- monoclinic W2LuRbO8 in C2/c, No. 15: DFT-HSE06 unit cell volume (Z = 4) 634.1 Å³
- Na2PdF4 in P21/c: DFT-r2SCAN unit cell volume (14 atoms) 190.8 Å³
- wurtzite AlN: vdW-DF-cx unit cell volume 42.12 Å³, number of formula units Z 2
- monoclinic La6AsTe3S2 in C2/m, No. 12: r2SCAN+rVV10 unit-cell volume (24 atoms) 721.4 Å³
- triclinic SnHg3F6 in P-1, No. 2: rev-vdW-DF2 unit cell volume (10 atoms) 198.9 Å³
- ilmenite TiMgO3: r2SCAN+rVV10 unit cell volume (hexagonal axes) 304.8 Å³, number of formula units Z 6, volume per atom 10.16 Å³
- orthorhombic Zn2PdCu3Ca in Fmm2, No. 42: DFT-PBEsol unit-cell volume (28 atoms) 416.4 Å³
- hexagonal InN in P63/mmc, No. 194: DFT-PBE cell volume (Z = 4) 107.9 Å³
- trigonal CuAgF6 in P312, No. 149: vdW-DF2 unit cell volume (8 atoms) 104.1 Å³
- monoclinic PaAc2Cs2S6 in C2/m, No. 12: r2SCAN+rVV10 cell volume V 788.7 Å³, number of formula units Z 2, volume per atom 35.85 Å³
- cubic GaCoNi2 in F-43m, No. 216: DFT-r2SCAN unit cell volume (Z = 4) 181.5 Å³
- CuAs2O6 in C2/m: r2SCAN+U cell volume 178.6 Å³, number of atoms in the cell 18